Simulation summary

r2SCAN+rVV10 run on amorphous Zn₁₉.₆In₁₁.₁Zr₆.₄Ga₅.₅O₅₇.₄ (remark: a learned potential made the glass) finished: mean Born charge of Ga = 2.95 e, mean Born charge of In = 3.26 e, mean Born charge of O = -2.19 e, mean Born charge of Zn = 2.14 e, mean Born charge of Zr = 4.91 e